- La3ZnGa3 (C2/m, No. 12): r2SCAN meta-GGA electric field gradient Vzz at Zn 3.91 ×10²¹ V/m², asymmetry parameter η of the Zn EFG tensor 0.36, absolute value of eQV_zz/h at the zinc nucleus 11.5 MHz, highest Zn NQR frequency 3.37 MHz
- Rb2SbO(OH)5 (P-1, No. 2): r2SCAN meta-GGA electric field gradient Vzz at Sb -14.0 ×10²¹ V/m², asymmetry parameter η of the Sb EFG tensor 0.22, absolute value of eQV_zz/h at the antimony nucleus 184 MHz, highest Sb NQR frequency 54.6 MHz
- C14H16O2Pd (C2221, No. 20): r2SCAN+rVV10 electric field gradient Vzz at O -15.7 ×10²¹ V/m², asymmetry parameter η of the O EFG tensor 0.23, absolute value of eQV_zz/h at the oxygen nucleus 9.74 MHz, highest O NQR frequency 2.89 MHz
- Dy3GaO6 (Cmc21): r2SCAN meta-GGA electric field gradient Vzz at Ga -4.68 ×10²¹ V/m², asymmetry parameter η of the Ga EFG tensor 0.27, absolute value of eQV_zz/h at the gallium nucleus 19.4 MHz, highest Ga NQR frequency 9.79 MHz
- BaYGa2 (P4/mmm, No. 123): r2SCAN meta-GGA electric field gradient Vzz at Ba -8.53 ×10²¹ V/m², asymmetry parameter η of the Ba EFG tensor 0.00, absolute value of eQV_zz/h at the barium nucleus 48.7 MHz, highest Ba NQR frequency 24.3 MHz, electric field gradient Vzz at Y 8.51 ×10²¹ V/m², asymmetry parameter η of the Y EFG tensor 0.00
- Sr2NiCuSb2 (P-6m2, No. 187): r2SCAN+rVV10 electric field gradient Vzz at Sr -1.80 ×10²¹ V/m², asymmetry parameter η of the Sr EFG tensor 0.00, absolute value of eQV_zz/h at the strontium nucleus 13.3 MHz, highest Sr NQR frequency 2.21 MHz, electric field gradient Vzz at Ni -1.07 ×10²¹ V/m², asymmetry parameter η of the Ni EFG tensor 0.00
- Ba2FePtO6 (R-3m, No. 166): r2SCAN+U electric field gradient Vzz at Fe 0.69 ×10²¹ V/m², asymmetry parameter η of the Fe EFG tensor 0.00
- Eu(NO3)(OH)2 (P21, No. 4): r2SCAN+rVV10 electric field gradient Vzz at N -0.76 ×10²¹ V/m², asymmetry parameter η of the N EFG tensor 0.83, absolute value of eQV_zz/h at the nitrogen nucleus 0.377 MHz, highest N NQR frequency 0.361 MHz
- Hf2Pt2Sn (P4/mbm, No. 127): r2SCAN meta-GGA electric field gradient Vzz at Sn 4.05 ×10²¹ V/m², asymmetry parameter η of the Sn EFG tensor 0.00
- TlS2IO8 (C2/m, No. 12): r2SCAN meta-GGA electric field gradient Vzz at I -217 ×10²¹ V/m², asymmetry parameter η of the I EFG tensor 0.08, absolute value of eQV_zz/h at the iodine nucleus 3610 MHz, highest I NQR frequency 1082 MHz
- KSc(SeO3)2 (P63mc, No. 186): r2SCAN meta-GGA electric field gradient Vzz at K 0.82 ×10²¹ V/m², asymmetry parameter η of the K EFG tensor 0.00, absolute value of eQV_zz/h at the potassium nucleus 1.19 MHz, highest K NQR frequency 0.596 MHz, electric field gradient Vzz at Sc 1.34 ×10²¹ V/m², asymmetry parameter η of the Sc EFG tensor 0.00
- ScFe3Ge2 (P6/mmm, No. 191): r2SCAN meta-GGA electric field gradient Vzz at Ge -12.5 ×10²¹ V/m², asymmetry parameter η of the Ge EFG tensor 0.00, absolute value of eQV_zz/h at the germanium nucleus 59.4 MHz, highest Ge NQR frequency 9.89 MHz